Compound & Symmetry & Case & Method & Remark & Result \\
\hline
CdI2-type hafnium disulfide & - & +1.5% isotropic strain within the (0001) plane & r2SCAN+D3(BJ) & - & strain normal to the (0001) plane -0.668 % \\
Ag2TeO4 & Fddd & - & r2SCAN & - & interband ε2 (0.5 eV) 1.6; interband ε2 (0.75 eV) 1.4; interband ε2 (1 eV) 1.4; interband ε2 (1.25 eV) 1.5; interband ε2 (1.5 eV) 1.7; interband ε2 (2 eV) 2.5 \\
Sm(SeO3)Cl & Pnma & (001) surface, ending in OCl over Se & r2SCAN & 4f levels left out & filled surface states above valence top 0.72 eV; tensile surface stress averaged over directions 0.8 N/m \\
RuAsSe(001) slab & P2$_1$/c, No. 14 & 14.1 Å thick & HSE06 & doubtful & work function 4.96 eV \\